| Crystal | Symmetry | Method | Linear thermal expansion coefficient αc at 300 K calculated with a machine learning interatomic potential [×10⁻⁶ K⁻¹] |
|---|---|---|---|
| tetragonal NdEuAlO4 | I4mm, No. 107 | a learned potential, quasi-harmonic to first order, on a structure that the potential relaxed and DFT didn't | 12.4 |
| LuFe2B6 | Immm | a learned potential, quasi-harmonic to first order, on a structure that the potential relaxed and DFT didn't | 5.2 |